formula	space group	method	remark	result
Cs$_{2}$NiP$_{2}$S$_{6}$	P2$_{1}$/c	r²SCAN+rVV10 shifted to the HSE06 gap	-	absorption threshold for vertical transitions at α = 1 μm⁻¹ 3.15 eV; calculated absorption onset relative to the band gap 0.11 eV; absorption threshold for vertical transitions at α = 10 μm⁻¹ 3.53 eV; linear absorption coefficient (direct transitions, 589 nm) 0.00 per μm; photovoltaic efficiency limit of a 0.5 μm film from direct optical transitions 2.3 %
In$_{4}$SnS$_{8}$	R3m	r²SCAN+SOC	The undoped crystal's own electrons and holes change the coefficient by 10 μV/K or more up to 10¹⁸ per cm³ at 600 K and up to 10¹⁹ at 900 K, and the second set's often at heavier doping and lower temperature too. Those values, of which some even have their sign reversed, hang on the gap, and on giving electrons and holes the same relaxation time. r2SCAN usually makes a gap too narrow. HSE06 gives these bands a gap of 1.26 eV	intrinsic S at T = 600 K (DOS scattering model) -539 μV K⁻¹; intrinsic S at T = 900 K (DOS scattering model) -332 μV K⁻¹
Zr3GeN	Cmcm	DFT-r2SCAN	-	absolute value of the nuclear quadrupole coupling constant of nitrogen 0.587 MHz; position of the highest-frequency peak in the nitrogen NQR spectrum 0.583 MHz
delafossite CuAlO2	R-3m	PBE0	-	calculated E$_{g}$ 4.24 eV
SiO$_{2}$ (001) (P4$_{3}$2$_{1}$2)/monoclinic ScNbO$_{4}$ (110)	-	r²SCAN+rVV10	-	shortest nearest-neighbor distance across the interface 1.61 Å
NaMoNi$_{4}$Cu$_{2}$	I$\bar{4}$m2	DFT-r2SCAN	-	G-modulus 29 GPa; modulus of elasticity in tension 73 GPa
Mg2AuZn	Cmcm	DFT-r2SCAN	-	⟨V$_{Bader}$⟩(Mg) 6.7 Å³; ⟨V$_{Bader}$⟩(Au) 37.3 Å³; ⟨V$_{Bader}$⟩(Zn) 20.9 Å³
Hf$_{3}$S$_{2}$SeTe$_{3}$	R3	rev-vdW-DF2	-	near-Fermi-level density of states (DOS, window half-width ≈ 0.2 eV) 0.177 states/eV per atom